Calculated properties

compound, space group, theory, remark, highest zone-center phonon [cm-1]
Mo2Cr3Fe, R-3m, PET-OMat-S (machine-learned potential), without LO-TO splitting, 374
TiIrGeSi, Cmmm, SevenNet-l3i5 (machine-learned potential), without LO-TO splitting, 350